| Crystal | Space group | System | Theory | Remark | Result |
|---|---|---|---|---|---|
| GaPtCoTi | I-4m2 | at 8 GPa | r2SCAN meta-GGA | - | lowest optical phonon at the zone centre (negative if imaginary) 143.8 cm⁻¹ |
| CsTlTiF6 | P312 | - | r2SCAN meta-GGA | - | lowest optical phonon at the zone centre (negative if imaginary) -46.23 cm⁻¹; mean electronic relative permittivity 2.268; long-wavelength refractive index (mean over directions) 1.506 |
| MoWTaZr | Pm | - | GGA-PBEsol | - | lowest optical phonon at the zone centre (negative if imaginary) 121.9 cm⁻¹; electron-phonon coupling constant λ 0.712; electrons' mean free path at 300 K 4.275 nm |
| MnNb2Ti | Immm | - | r2SCAN meta-GGA | - | lowest optical phonon at the zone centre (negative if imaginary) 169.9 cm⁻¹ |
| MgHg2Zn3S6 | P3m1 | at 1 GPa | r2SCAN meta-GGA | - | lowest optical phonon at the zone centre (negative if imaginary) 19.47 cm⁻¹ |
| Cu2BaO2 | I41/amd | at 3 GPa | r2SCAN meta-GGA | doubtful: the differences between the cells may be largely numerical noise or rounding | lowest optical phonon at the zone centre (negative if imaginary) 41.51 cm⁻¹ |
| chalcopyrite SnCdAs2 | I-42d | +2% uniaxial strain along [110] | PET-OMAD-S+D3(BJ) (machine-learned potential) | - | lowest optical phonon at the zone centre (negative if imaginary) 42.02 cm⁻¹ |
| Pd4Ru2Sc3Zr3 | I4/mmm | - | r2SCAN meta-GGA | - | lowest optical phonon at the zone centre (negative if imaginary) 69.17 cm⁻¹ |
| MgCd4S4Se | R3m | +2.4% biaxial strain in the (11-20) plane, other dimensions held | r2SCAN meta-GGA | - | lowest optical phonon at the zone centre (negative if imaginary) 30.49 cm⁻¹ |
| w-BN | - | +2.25% shear strain between [11-20] and [1-100] | PET-OMat-S (machine-learned potential) | - | lowest optical phonon at the zone centre (negative if imaginary) 452.7 cm⁻¹ |
| Ti6Al2As | P-62m | - | PET-OMAD-S (machine-learned potential) | - | lowest optical phonon at the zone centre (negative if imaginary) 119.7 cm⁻¹ |
| Pb4SSe2Te | P4mm | - | r2SCAN meta-GGA | - | lowest optical phonon at the zone centre (negative if imaginary) -67.77 cm⁻¹ |
| AlInScN3 | P3m1 | - | SevenNet-l3i5 (machine-learned potential) | - | lowest optical phonon at the zone centre (negative if imaginary) 58.18 cm⁻¹ |
| Zn2PBr | I-42d | -1.5% uniaxial strain along [001] | r2SCAN+D3(BJ)-ATM | - | lowest optical phonon at the zone centre (negative if imaginary) 44.84 cm⁻¹; mean electronic relative permittivity 5.858; long-wavelength refractive index (mean over directions) 2.420; birefringence (extraordinary less ordinary index) 0.024 |
| In4PNSb2 | Amm2 | - | r2SCAN meta-GGA | - | lowest optical phonon at the zone centre (negative if imaginary) 34.65 cm⁻¹ |
| PtTe2 | P-3m1 | -0.5% uniaxial strain along [11-20] | GGA-PBEsol | - | lowest optical phonon at the zone centre (negative if imaginary) 104.9 cm⁻¹ |
| Cu2GeO3 | Imm2 | - | MACE-MPA-0 (machine-learned potential) | - | lowest optical phonon at the zone centre (negative if imaginary) -42.96 cm⁻¹ |
| Al6CuTi | Fm-3m | - | HSE03 | - | lowest optical phonon at the zone centre (negative if imaginary) 72.18 cm⁻¹ |
| ZrTiTe4 | P2/m | -1% uniaxial strain along [001] | HSE06+D3(BJ) | - | lowest optical phonon at the zone centre (negative if imaginary) 68.92 cm⁻¹ |
| Al5Ir | Pmmm | +1.6% biaxial strain in the (010) plane | HSE06 hybrid DFT | - | lowest optical phonon at the zone centre (negative if imaginary) 106.9 cm⁻¹ |
| IrRhPt10 | C2/m | +4.5% biaxial strain in the (001) plane | PET-MAD-S 1.6 (machine-learned potential) | - | lowest optical phonon at the zone centre (negative if imaginary) 66.55 cm⁻¹ |
| GaIn2BSb2As2 | Pmm2 | on the lattice of In2GaBSb2P2 | r2SCAN meta-GGA | - | lowest optical phonon at the zone centre (negative if imaginary) 33.35 cm⁻¹ |
| SnZn2Ba2As | P-6m2 | - | GGA-PBEsol | - | lowest optical phonon at the zone centre (negative if imaginary) 37.33 cm⁻¹ |
| MgGeP2 | I-42d | +1% biaxial strain in the (100) plane | r2SCAN meta-GGA | - | lowest optical phonon at the zone centre (negative if imaginary) 115.1 cm⁻¹ |
| PtCoO2 | R-3m | -1.5% biaxial strain in the (10-10) plane | GGA-PBEsol | - | lowest optical phonon at the zone centre (negative if imaginary) 163.0 cm⁻¹ |
| Ti2InN | R3m | - | HSE06 hybrid DFT | - | lowest optical phonon at the zone centre (negative if imaginary) 97.78 cm⁻¹ |
| Ca2RbCsP2 | P4mm | - | PET-OMat-S (machine-learned potential) | - | lowest optical phonon at the zone centre (negative if imaginary) 48.11 cm⁻¹ |
| Tl3OCl | C2/m | - | r2SCAN+rVV10 | - | lowest optical phonon at the zone centre (negative if imaginary) 22.71 cm⁻¹ |
| ordered AlP0.6Sb0.4 | R3m | - | GGA-PBEsol | - | lowest optical phonon at the zone centre (negative if imaginary) 38.89 cm⁻¹ |
| half-Heusler ZnLiN | - | +0.5% uniaxial strain along [111] | PET-OMat-S+D3(BJ) (machine-learned potential) | - | lowest optical phonon at the zone centre (negative if imaginary) 346.0 cm⁻¹; mean lattice thermal conductivity at 300 K 17.13 W/(m K); lattice thermal conductivity across the c axis at 300 K 17.22 W/(m K); lattice thermal conductivity along the c axis at 300 K 16.97 W/(m K); mean lattice thermal conductivity at 300 K with a single isotope of each element 20.67 W/(m K) |
| GdAsO4 | I41/amd | +3.38% shear strain between [110] and [001] | PET-OMat-S (machine-learned potential) | - | lowest optical phonon at the zone centre (negative if imaginary) 82.96 cm⁻¹ |
| SnHfO4 | I-4m2 | - | r2SCAN meta-GGA | - | lowest optical phonon at the zone centre (negative if imaginary) 132.7 cm⁻¹; mean lattice thermal conductivity at 300 K 21.80 W/(m K); lattice thermal conductivity across the c axis at 300 K 26.35 W/(m K); lattice thermal conductivity along the c axis at 300 K 12.70 W/(m K); mean lattice thermal conductivity at 300 K with a single isotope of each element 22.09 W/(m K) |